Calculated properties

When InAuHo [P6̄2m] is calculated with r2SCAN, the unit-cell volume (Z = 3) is 201.6 Å³.
When InGaPSb [Pmm2] is calculated with PBEsol, the cell volume V is 214.1 Å³ and the number of formula units Z is 2.
When Ca2MgNP [P4/mmm] is calculated with SCAN, the volume of the unit cell is 92.97 Å³, the number of atoms in the cell is 5 and the volume per atom is 18.59 Å³.
We ran r2SCAN on Ag₂BaGeS₄ [I4̄2m] and found that its unit cell volume (16 atoms) is 379.4 Å³.
We ran PET-OMat-S (machine-learned potential) on GaPtY₂ [Amm2] and found that its unit cell volume is 184.2 Å³ and its number of formula units Z is 2.
We ran r2SCAN on Al₂Ni₉Si [P4/mmm] and found that its cell volume V is 129.2 Å³ and its number of formula units Z is 1.
When Ta [Im3̄m] is calculated with r2SCAN, the conventional cell volume (2 atoms) is 36.20 Å³ and the volume per atom is 18.10 Å³.
When InSc₂S [R3̄m] is calculated with r2SCAN, the cell volume (hexagonal axes) is 250.6 Å³ and the number of formula units Z is 3.